(010)-oriented Ta2ZrC3 surface (Immm, No. 71)
functional: DFT (r2SCAN)
work function φ: 3.3 eV

(010)-oriented NiLu surface (Pnma, No. 62), 8.0 Å film
functional: DFT (r2SCAN)
work function φ: 3.7 eV

Nb2TaHfS8, point defect N_S (next to 2 Nb and 1 Ta) in a sheet, 1 in 24
functional: DFT-PBEsol
remark: doubtful
work function φ: 5.4 eV

(01-1)-oriented Fe2Mn13 surface (P-1, No. 2)
functional: DFT (r2SCAN)
work function φ: 4.0 eV

(10-12)-oriented BeTiGe surface (P63/mmc, No. 194)
functional: DFT (r2SCAN)
work function φ: 4.6 eV

(100)-oriented In2Rh surface (P4/mmm, No. 123), terminated by RhIn over In
functional: DFT (r2SCAN)
work function φ: 4.3 eV

(10-1)-oriented Sn3LaS6 surface (P21/m, No. 11), terminated by 2 S over Sn
functional: r2SCAN+rVV10
work function φ: 5.0 eV

BaSrPdAg (F-43m), (110) surface, 10.8 Å film
functional: DFT (r2SCAN)
work function φ: 2.1 eV

(001)-oriented Pt5Pd2Zr surface (I4/mmm, No. 139), terminated by 2 Pt over ZrPt
functional: DFT (r2SCAN)
work function φ: 5.0 eV

Fe6Ga5 (C2/m), (110) surface, ending in Ga over Fe
functional: DFT (r2SCAN)
work function φ: 4.2 eV

(111)-oriented Nb4Ti surface (Fmmm, No. 69), terminated by half a layer of Ti over Nb
functional: DFT (r2SCAN)
work function φ: 4.0 eV

ScMgGa2 (P4/mmm), (110) surface, ending in 2 Ga over ScMg
functional: DFT (r2SCAN)
work function φ: 4.4 eV

(112)-oriented Pd3RuLa2Ge4 surface (P-4m2, No. 115), terminated by PdGe over La2RuPdGe2
functional: DFT (r2SCAN)
work function φ: 3.9 eV

(11-21)-oriented ErLiGe surface (P-62m, No. 189), terminated by half a layer of Li over Ge
functional: DFT (r2SCAN)
work function φ: 3.3 eV

(116)-oriented Co2NdGe2 surface (I4/mmm, No. 139)
functional: DFT (r2SCAN)
work function φ: 4.0 eV

(11-23)-oriented Cu3IrMg2 surface (R-3m, No. 166)
functional: DFT (r2SCAN)
work function φ: 4.2 eV